DFT results

When tetragonal ordered Ge0.25Si0.75 (P-4m2) ((110) plane strained biaxially by +3.6%) is calculated with r²SCAN, the strain perpendicular to the (110) plane is -2.622 %.